CaOs2B2 [Fdd2] by DFT-r2SCAN → unit cell volume 584.0 Å³, number of atoms in the cell 40, volume per atom 14.60 Å³
La3CoO [Pnma] by DFT-r2SCAN → unit cell volume (20 atoms) 460.8 Å³
Ti4GeC2S [P-6m2] by rev-vdW-DF2 → unit cell volume 103.3 Å³, number of formula units Z 1
Li5Cd2 [R-3m] by PW91 → cell volume (hexagonal axes, Z = 3) 380.2 Å³
Si2O3(SO4) [C222_1] by DFT-HSE06 → unit-cell volume 592.4 Å³, number of atoms in the cell 40
SbSe2 [C2/m] by HSE06+D3 → unit cell volume (24 atoms) 659.5 Å³
MgZn2O3 [P3m1] by DFT (LDA) → cell volume V (6 atoms) 69.52 Å³
VO(SO4)·H2O [P212121] by r2SCAN+U → unit cell volume 421.2 Å³, number of atoms in the cell 40
CsAgZn12Al2 [P321] by r2SCAN+rVV10 → volume of the unit cell 294.6 Å³, number of atoms in the cell 16
NbMn8Fe3 [P3m1] by SevenNet-0 (machine-learned potential) → cell volume (12 atoms) 140.7 Å³
NaCl-type tin arsenide by DFT (LDA) → volume of the conventional unit cell 182.1 Å³, number of atoms in the cell 8
NbRhPb [F-43m] by vdW-DF-cx → cell volume 244.1 Å³, number of formula units Z 4
CoSeO4·5H2O [P-1] by r2SCAN+rVV10 → unit cell volume (Z = 2) 367.5 Å³
Sc3Hf2Si4 [Pnma] by DFT-r2SCAN → unit cell volume 664.6 Å³, number of atoms in the cell 36
TaW3Mo4Ru4Pt4 [Immm] by PET-OMat-S (machine-learned potential) → volume of the conventional unit cell (Z = 2) 487.5 Å³
Cd6ZnSe7 [R3m] by PET-OMat-S (machine-learned potential) → volume of the conventional unit cell (hexagonal axes) 1218 Å³, number of atoms in the cell 42, volume per atom 28.99 Å³
boron oxide [P2_12_12_1] by HSE06+D3 → volume of the conventional unit cell 250.0 Å³, number of formula units Z 4
C12H4N2S2 [P-1] by r2SCAN+D3(BJ) → conventional cell volume 485.3 Å³, number of atoms in the cell 40
Rb3OCl [Pnma] by r2SCAN+rVV10 → unit-cell volume 569.8 Å³, number of formula units Z 4, volume per atom 28.49 Å³
Y3AsBi2 [P-3m1] by MACE-MPA-0 (machine-learned potential) → unit-cell volume (Z = 1) 175.8 Å³
zinc-blende beryllium telluride by DFT-PBEsol → unit cell volume 176.1 Å³, number of atoms in the cell 8
Sc2AlN3 [Pmn2_1] by DFT-r2SCAN → unit cell volume 405.7 Å³, number of formula units Z 6
Ba2SrMgS4 [P2/m] by MACE-MPA-0 (machine-learned potential) → cell volume V (8 atoms) 224.8 Å³, volume per atom 28.10 Å³
KCdFeF6 [Imma] by PBE+U → unit cell volume (Z = 4) 616.0 Å³